Simulation summary

Ge1 Ir1 Rh1 Sc3 in I4/mmm
functional: r²SCAN
conventional cell volume (Z = 4): 418.9 Å³

InGaSb2 in Pmm2
functional: PET-OMAD-S (machine-learned potential)
volume of the unit cell: 100.2 Å³
number of formula units Z: 1
volume per atom: 25.06 Å³

LiTlO in Pmmn
functional: MACE-MPA-0 (machine-learned potential)
remark: doubtful: it relaxed to a cell whose proportions differ from the given one's by over 8%
conventional cell volume (Z = 2): 115.6 Å³

NbPtS3Te in Pm
functional: rVV10
cell volume V (Z = 1): 129.0 Å³

ordered NiGe₀.₅Si₀.₅ in Pmc2₁
functional: SevenNet-0 (machine-learned potential)
cell volume (8 atoms): 103.4 Å³

B1 In3 N4 in P3m1
functional: SevenNet-l3i5 (machine-learned potential)
unit-cell volume: 108.9 Å³
number of atoms in the cell: 8

gamma-triphosphorus pentanitride
functional: PET-MAD-S 1.6 (machine-learned potential)
unit-cell volume: 150.0 Å³
number of atoms in the cell: 16

Bi1 O5 Si1 Ti1 in P1
functional: r²SCAN+U+rVV10
unit cell volume (Z = 10): 1068 Å³